Simulation summary

## CaLaPt4 (F-43m)
r²SCAN results
electron-phonon coupling constant λ: 0.539
electrons' mean free path at 300 K: 4.049 nm